Calculated properties

MACE-MPA-0 (machine-learned potential) run on Zr2FeRh (space group Cmmm) finished: volume of the unit cell = 272.4 Å³, number of formula units Z = 4
DFT-PBEsol run on CoFe3N4 (space group Amm2) finished: volume of the unit cell = 147.0 Å³, number of formula units Z = 2
DFT (r2SCAN) run on MnFeO3 (space group R3) finished: volume of the unit cell (hexagonal axes, Z = 6) = 301.0 Å³, volume per atom = 10.03 Å³
DFT (r2SCAN) run on Lu6Pb3O2 (space group I4/mmm) finished: volume of the unit cell = 505.2 Å³, number of atoms in the cell = 22
DFT-PBEsol run on TiCrAl6 (space group P4/mmm) finished: volume of the unit cell = 118.7 Å³, number of atoms in the cell = 8
DFT (LDA) run on AgIn2 (space group I4/mmm) finished: volume of the unit cell (Z = 2) = 126.2 Å³
DFT (r2SCAN) run on Fe2CoGa (space group F-43m) finished: volume of the unit cell (Z = 4) = 188.0 Å³, volume per atom = 11.75 Å³
DFT-PBE run on Pb2TiSnO6 (space group P4/mmm) finished: volume of the unit cell = 132.3 Å³, number of atoms in the cell = 10
DFT (r2SCAN) run on Li8Ti12B32F (space group R3m) finished: volume of the unit cell (hexagonal axes, Z = 3) = 1499 Å³
DFT (r2SCAN) run on NiTi austenite finished: volume of the unit cell = 26.68 Å³, number of formula units Z = 1, volume per atom = 13.34 Å³
MACE-MPA-0 (machine-learned potential) run on Sc2Ni2Sn (space group P4/mbm) finished: volume of the unit cell (10 atoms) = 171.3 Å³
r2SCAN+rVV10 run on elemental sulfur (space group Fddd) finished: volume of the unit cell = 1041 Å³, number of atoms in the cell = 32, volume per atom = 32.52 Å³